Computed values

Cu6Zn2Al (Immm) by PBEsol → resistivity at 300 K of a square wire 8 nm wide 11.4 μΩ cm
WC-type vanadium nitride by PBEsol → resistivity at 300 K of a square wire 8 nm wide 67.4 μΩ cm
Ba3Pd2Cu2 (#166) by PBEsol → resistivity at 300 K of a square wire 8 nm wide 37.2 μΩ cm